{"formula": "NiAu2", "sg": "I4/mmm", "xc": "PBEsol+DMFT", "Sommerfeld coefficient γ [mJ/(mol K²)]": 7.200}
{"formula": "Ni2Ag2In5Bi", "sg": "P3m1", "xc": "PBEsol+DMFT", "Sommerfeld coefficient γ [mJ/(mol K²)]": 13.79}
{"formula": "orthorhombic CoSn₄", "sg": "Ccce", "xc": "PBEsol+DMFT", "Sommerfeld coefficient γ [mJ/(mol K²)]": 7.770}
{"formula": "PdAuNiSn2", "sg": "P3m1", "case": "-0.5% biaxial strain in the (10-10) plane", "xc": "PBEsol+DMFT", "Sommerfeld coefficient γ [mJ/(mol K²)]": 5.710}
{"formula": "rhombohedral VNbMoP₃", "sg": "R3", "xc": "PBEsol+DMFT", "Sommerfeld coefficient γ [mJ/(mol K²)]": 8.778}
{"formula": "monoclinic Fe₂Hf₃Si₄", "sg": "C2/m", "xc": "PBEsol+DMFT", "Sommerfeld coefficient γ [mJ/(mol K²)]": 11.610}
{"formula": "tetragonal NbW₂Al₅", "sg": "P4/mmm", "xc": "PBEsol+DMFT", "Sommerfeld coefficient γ [mJ/(mol K²)]": 13.328}
{"formula": "trigonal Co₃SiGe₂", "sg": "P3̄m1", "xc": "PBEsol+DMFT", "Sommerfeld coefficient γ [mJ/(mol K²)]": 26.316}
{"formula": "Ru2CoSi", "sg": "F-43m", "case": "on the lattice of Fe2CoSi", "xc": "PBEsol+DMFT", "Sommerfeld coefficient γ [mJ/(mol K²)]": 42.88}
{"formula": "VAu", "sg": "P4/nmm", "xc": "PBEsol+DMFT", "Sommerfeld coefficient γ [mJ/(mol K²)]": 16.462}
{"formula": "tetragonal LaRhPdSi₂ (100) surface", "sg": "I4̄m2", "case": "4.1 Å film", "xc": "PBEsol+DMFT", "Sommerfeld coefficient γ [mJ/(mol K²)]": 11.075}
{"formula": "rhombohedral Nb₂AuC", "sg": "R3̄m", "xc": "PBEsol+DMFT", "Sommerfeld coefficient γ [mJ/(mol K²)]": 5.412}
{"formula": "Co3Pt", "sg": "P-6m2", "xc": "PBEsol+DMFT", "Sommerfeld coefficient γ [mJ/(mol K²)]": 82.40}
{"formula": "tetragonal ordered FeIn₀.₂Al₀.₈", "sg": "P4/mmm", "xc": "PBEsol+DMFT", "Sommerfeld coefficient γ [mJ/(mol K²)]": 18.970}
{"formula": "tetragonal TiMnCo₆", "sg": "P4/mmm", "xc": "PBEsol+DMFT", "Sommerfeld coefficient γ [mJ/(mol K²)]": 41.416}
{"formula": "Co2AgCuAl6", "sg": "P3m1", "xc": "PBEsol+DMFT", "Sommerfeld coefficient γ [mJ/(mol K²)]": 10.43}
{"formula": "cubic TiFe₄Zn", "sg": "F4̄3m", "case": "-0.8% biaxial strain in the (110) plane", "xc": "PBEsol+DMFT", "Sommerfeld coefficient γ [mJ/(mol K²)]": 68.70}
{"formula": "rhombohedral LaNi₂Ga", "sg": "R3̄m", "xc": "PBEsol+DMFT", "Sommerfeld coefficient γ [mJ/(mol K²)]": 8.616}
{"formula": "hexagonal V₃Ir₃Ge₂Si", "sg": "P6̄2m", "xc": "PBEsol+DMFT", "Sommerfeld coefficient γ [mJ/(mol K²)]": 141.12}
{"formula": "cubic Zn₄CuNiSe₈", "sg": "F4̄3m", "xc": "PBEsol+DMFT", "Sommerfeld coefficient γ [mJ/(mol K²)]": 27.40}
{"formula": "hexagonal TaCo₃", "sg": "P6₃/mmc", "xc": "PBEsol+DMFT", "Sommerfeld coefficient γ [mJ/(mol K²)]": 10.968}
{"formula": "RuSi2", "sg": "P4/mmm", "xc": "PBEsol+DMFT", "Sommerfeld coefficient γ [mJ/(mol K²)]": 1.944}
{"formula": "L12 Ni₃Co", "case": "+2.4% biaxial strain in the (001) plane", "xc": "PBEsol+DMFT", "Sommerfeld coefficient γ [mJ/(mol K²)]": 112.04}
{"formula": "Zr2Sc4FeAs2", "sg": "Amm2", "xc": "PBEsol+DMFT", "Sommerfeld coefficient γ [mJ/(mol K²)]": 34.362}
{"formula": "orthorhombic CoAgPtNiAl₄", "sg": "Pmmm", "xc": "PBEsol+DMFT", "Sommerfeld coefficient γ [mJ/(mol K²)]": 12.104}
{"formula": "rhombohedral La₃FeBi", "sg": "R3m", "case": "+2% biaxial strain in the (0001) plane", "xc": "PBEsol+DMFT", "Sommerfeld coefficient γ [mJ/(mol K²)]": 12.420}
{"formula": "tetragonal MnW₅Si₂", "sg": "P4̄m2", "xc": "PBEsol+DMFT", "Sommerfeld coefficient γ [mJ/(mol K²)]": 11.248}
{"formula": "orthorhombic Mo₂ZrVSe₈", "sg": "Pmm2", "xc": "PBEsol+DMFT", "Sommerfeld coefficient γ [mJ/(mol K²)]": 21.04}
{"formula": "rhombohedral SrCoGe₂ (112̄0) surface", "sg": "R3̄m", "case": "4.0 Å film", "xc": "PBEsol+DMFT", "Sommerfeld coefficient γ [mJ/(mol K²)]": 16.872}
{"formula": "Ni3Cu", "sg": "C2/m", "xc": "PBEsol+DMFT", "Sommerfeld coefficient γ [mJ/(mol K²)]": 56.28}
{"formula": "tetragonal Mg₃Co₂Ga", "sg": "P4/mmm", "xc": "PBEsol+DMFT", "Sommerfeld coefficient γ [mJ/(mol K²)]": 21.816}
{"formula": "monoclinic Pt₂Fe₃Si₂", "sg": "C2/m", "xc": "PBEsol+DMFT", "Sommerfeld coefficient γ [mJ/(mol K²)]": 135.66}